Simulation summary

tungsten-nickel-aluminum metallic glass (52 at.% W, 37 at.% Ni and 11 at.% Al)
functional: r²SCAN
remark: a learned potential made the glass
ρ: 14.359 g/cm^3
CN_avg: 12.359
average bond length d$_{avg}$: 2.700 Å
ΔE$_{form}$: 0.141 eV atom⁻¹

WNiP2 in P63/mmc
functional: r²SCAN
minimum nickel–phosphorus bond distance d$_{min}$: 2.30 Å
minimum tungsten–phosphorus bond distance d$_{min}$: 2.46 Å

Cs$_2$AgVSe$_4$ in Fddd
functional: r2SCAN+rVV10
formation energy from the elements: -1.1 eV atom⁻¹

RbAgS in P6$_3$/mmc
functional: r2SCAN+rVV10
valence-band hole effective mass within the ab plane: 0.33 m_e
c-axis hole mass m$_h$,c: 8.3 m_e

Pu3BiH3 in Pm-3n
functional: r²SCAN
saturation magnetization: 1.62 T
Fermi-level spin polarization: 98 %

Ga$_2$S$_2$Te in R$\bar{3}$m, atomically thin sheet, number of layers: 1
functional: r2SCAN+D3(BJ)
energy of cleavage: 0.3 J m-2

Sc$_2$HfAs$_2$ in P4/mbm
functional: r²SCAN
Sc 3d PDOS per atom integrated over occupied states: 1.9
Sc 3d-band center vs. E$_F$ (occupied states): -2.27 eV
Hf 5d PDOS per atom integrated over occupied states: 3.1
Hf 5d-band center vs. E$_F$ (occupied states): -2.17 eV
As 4s PDOS per atom integrated over occupied states: 1.5
As 4s-band center vs. E$_F$ (occupied states): -11.77 eV

InSiS$_3$ in P$\bar{3}$1m
functional: r2SCAN+rVV10
average volume per atom: 22 Å³ per atom

Gd$_3$Pt$_2$Tl$_3$ in P$\bar{6}$2m
functional: r²SCAN
minimum gadolinium–platinum bond distance d$_{min}$: 2.98 Å
minimum platinum–thallium bond distance d$_{min}$: 3.07 Å

Fm-3m Ag(111) on P3121 Se(10-10)
functional: r2SCAN+rVV10
remark: this method failed a lab check: work of separation
work per unit area to separate the interface into two free surfaces: 0.750 J m-2

TeSe in Cmcm
functional: r2SCAN+rVV10
minimum tellurium–selenium bond distance d$_{min}$: 2.91 Å

BaSr4Y4 in I4/mmm
functional: PET-OMat-S (machine-learned potential)
average volume per atom: 43 Å³ per atom